First-principles data

We ran r2SCAN meta-GGA on ScPd6Au in P4/mmm, No. 123 and found that its ρλ along the worst axis is 11.9 ×10⁻¹⁶ Ω m².
When Y2PS in R-3m is calculated with r2SCAN meta-GGA, the ρλ along the worst axis is 17.3 ×10⁻¹⁶ Ω m².